First-principles data

With SCAN+rVV10, we obtain for the (100) surface of LaRhGa3 [I4mm] (8.6 Å film) an E_vac − E_F of 4.04 eV. Calculations on triclinic C10H14Cl2N8O3 [P-1, no. 2] with r2SCAN+rVV10 yield a computed smallest direct band-gap energy E_g,dir of 3.76 eV.